Calculated properties

Cu5RuY6 (Cmmm) was studied in r2SCAN meta-GGA, where its elastic modulus c11 equals 129 GPa, its elastic modulus c12 equals 57.1 GPa, its elastic modulus c13 equals 54.7 GPa, its elastic modulus c22 equals 128 GPa, its elastic modulus c23 equals 55.8 GPa and its elastic modulus c33 equals 128 GPa. alpha-Ni2ThP2 was studied in r2SCAN meta-GGA, where its elastic modulus c11 equals 155 GPa, its elastic modulus c12 equals 136 GPa, its elastic modulus c13 equals 122 GPa, its elastic modulus c22 equals 261 GPa, its elastic modulus c23 equals 99.4 GPa and its elastic modulus c33 equals 283 GPa. SrPtSeO6 (P312) was studied in r2SCAN meta-GGA, where its elastic modulus c11 equals 251 GPa, its elastic modulus c12 equals 129 GPa, its elastic modulus c13 equals 62.6 GPa, its elastic modulus c33 equals 132 GPa, its elastic modulus c44 equals 45.5 GPa and its elastic modulus c15 equals -15.5 GPa. MoZnLa2O6 (P-1) was studied in r²SCAN+U, where its elastic modulus c11 equals 222 GPa, its elastic modulus c12 equals 104 GPa, its elastic modulus c13 equals 134 GPa, its elastic modulus c22 equals 240 GPa, its elastic modulus c23 equals 125 GPa and its elastic modulus c33 equals 260 GPa.